Computed values

Compound  Space group  System  Method  Remark  Result
rutile TiO2  P42/mnm  Ti vacancy  HSE  sensitive to the host's soft mode; the host may rearrange around v_Ti(0); shallow levels aren't counted  highest stable charge state q$_{max}$ 0 e
rutile SnO$_2$  P4$_2$/mnm  Vac$_\text{Sn}$–Nb$_\text{Sn}$ center  HSE  Nb_Sn–v_Sn(+1) can rearrange into a lower defect; the host may rearrange around Nb_Sn–v_Sn(+1); Nb_Sn–v_Sn can rearrange into a lower defect; shallow levels aren't counted  highest stable charge state q$_{max}$ 1 e
baddeleyite (ZrO$_2$)  -  Hf$_\text{Zr}$–F$_\text{O}$ center  HSE  shallow levels aren't counted  highest stable charge state q$_{max}$ 1 e; lowest stable net charge 0 e
beta-Si$_3$N$_4$  -  Ti$_\text{Si}$–P$_\text{Si}$ center  HSE  shallow levels aren't counted  highest stable charge state q$_{max}$ 1 e
wurtzite GaN  P6$_3$mc  F$_\text{i}$–Ca$_\text{Ga}$ center  HSE  Ca_Ga–F_i(+1) can rearrange into a lower defect; Ca_Ga–F_i can rearrange into a lower defect; shallow levels aren't counted  highest stable charge state q$_{max}$ 1 e
wurtzite AlN  -  Zr$_\text{Al}$–Ti$_\text{Al}$ center  HSE  shallow levels aren't counted  highest stable charge state q$_{max}$ 2 e; lowest stable net charge -2 e
α-quartz SiO2  P3221  B on Si's site next to interstitial Li  HSE  shallow levels aren't counted  highest stable charge state q$_{max}$ 1 e
2H-WS$_2$  -  Vac$_\text{W}$  HSE  shallow levels aren't counted  highest stable charge state q$_{max}$ 0 e
Hf1 O4 Zr1  Pc  Y$_\text{Zr}$–F$_\text{O}$ center, ordered alloy  HSE  shallow levels aren't counted  highest stable charge state q$_{max}$ 1 e; lowest stable net charge -2 e